Simulation summary

2H-MoTe₂ (P6₃/mmc, no. 194) by vdW-DF3-opt2 => average electron effective mass 0.50 m₀
BiHgBaRb (F4̄3m, no. 216) by r2SCAN+rVV10 => average electron effective mass 0.20 m₀
C18H16N2O2 (P-1) by r2SCAN+rVV10 => average electron effective mass 19.00 m₀
NbIn₂CsTe₄ (I4̄2m, no. 121) by LAK => average electron effective mass 0.83 m₀
Cs₂ZnRuC₆N₆ (Fm3̄m, no. 225) by r2SCAN meta-GGA => average electron effective mass 4.40 m₀
C10H8Br2F2N2Pd (P-1), at 1 GPa by DFT-LDA => average electron effective mass 1.71 m₀
AlZn₂CuS₄ (I4̄, no. 82) by TASK => average electron effective mass 0.27 m₀
RbCoBr3 (P63/mmc) by r2SCAN+U+rVV10 => average electron effective mass 23.00 m₀
8H polytype of CdI₂ (P3m1, no. 156) by r2SCAN+rVV10 => average electron effective mass 0.66 m₀
CdCl2-type NiI₂ by r2SCAN+U+rVV10 => average electron effective mass 2.00 m₀
AgYF₄ (Pnma, no. 62) by r2SCAN meta-GGA => average electron effective mass 0.70 m₀
CuEuNdS₃ (Pnma, no. 62) by r2SCAN meta-GGA => average electron effective mass 1.20 m₀
LuBa₂O₃F (P4/nmm, no. 129) by HSE06 hybrid DFT => average electron effective mass 0.67 m₀
PtLi₂O₃ (C2/m, no. 12) by r2SCAN meta-GGA => average electron effective mass 1.50 m₀
MgCsN₃O₆ (R3, no. 146) by GGA-PBEsol (remark: doubtful) => average electron effective mass 3.57 m₀
K3Sc3TeSe5 (Cm) by r2SCAN+D3(BJ)-ATM (remark: doubtful) => average electron effective mass 0.71 m₀
CoSb3 (Im-3) by r2SCAN meta-GGA => average electron effective mass 0.54 m₀ [measured: electron mass 1.65 m_e (single crystal, n-type, approximate, from transport)]
C₄H₆CuN₃ (I4̄2d, no. 122) by r2SCAN+rVV10 => average electron effective mass 2.80 m₀
Li2Cu2NpS4 (C2/m) by r2SCAN meta-GGA => average electron effective mass 3.00 m₀
SiSe₂ (I4̄2d, no. 122), pressure: 6 GPa by rSCAN => average electron effective mass 0.37 m₀
VSrCsBr₆ (P312, no. 149) by r2SCAN+U+rVV10 => average electron effective mass 12.00 m₀
NdCe₃Na₄S₈ (R3̄m, no. 166) by r2SCAN meta-GGA => average electron effective mass 2.40 m₀
In₂AgLiSe₄ (I4̄, no. 82) by r2SCAN+D3(BJ) => average electron effective mass 0.16 m₀
RhTl₂Li₃O₆ (C2/m, no. 12) by r2SCAN meta-GGA => average electron effective mass 0.85 m₀